{"compound": "Y6As2PS3", "space_group": "C2/m", "method": "r²SCAN", "elastic constant C46 [GPa]": -10.5}
{"compound": "(112)-oriented TiRhAs surface", "space_group": "Pnma", "method": "r²SCAN", "surface formation energy [J m⁻²]": 1.61}
{"compound": "LiCrSnF6", "space_group": "P312", "method": "r2SCAN+U shifted to the HSE06 gap", "long-wavelength index of refraction": 1.67, "optical dielectric constant": 2.79, "index of refraction n for 589 nm light": 1.70, "zero-frequency electronic birefringence Δn(0)": 0.012, "birefringence at 589 nm": 0.013, "Abbe number": 30}
{"compound": "CaYZn", "space_group": "I4mm", "method": "r²SCAN", "position of the reflectivity dip [nm]": 410, "reflectance at the dip [%]": 39}